{"formula": "GeSi9C2", "sg": "Pmm2", "case": "+2.4% uniaxial strain along [100]", "xc": "r²SCAN", "wavenumber of the lowest-lying optical phonon at the Brillouin zone centre (negative if imaginary) [cm-1]": 90.25}
{"formula": "Nb4Cu", "sg": "C2/m", "xc": "PBEsol", "wavenumber of the lowest-lying optical phonon at the Brillouin zone centre (negative if imaginary) [cm-1]": 82.59}
{"formula": "HBr phase III", "sg": "Cmc21", "case": "at 0.5 GPa", "xc": "rVV10", "wavenumber of the lowest-lying optical phonon at the Brillouin zone centre (negative if imaginary) [cm-1]": 50.83}
{"formula": "AuBiTe", "sg": "P213", "xc": "PBEsol", "wavenumber of the lowest-lying optical phonon at the Brillouin zone centre (negative if imaginary) [cm-1]": 34.21}